Calculated properties

MoS₂:Nb (N_Nb = 10^20.5 cm⁻³, T_growth = 1100 °C, anion share = 0.85)
functional: HSE06 with charged-cell correction
acceptor level: 0.167 eV

WSe₂:Nb (N_Nb = 10^20.7 cm⁻³, T_growth = 1100 °C, anion share = 0.6)
functional: HSE06 with charged-cell correction
acceptor level: 0.139 eV

Cu₂O:Li (N_Li = 10^18.5 cm⁻³, T_growth = 1100 °C, anion share = 1)
functional: VASP (PBEsol)
acceptor level: 0.145 eV

GaN:Mg (N_Mg = 10^15 cm⁻³, T_growth = 850 °C, anion share = 1)
functional: HSE (33% exact exchange)
acceptor level: 0.461 eV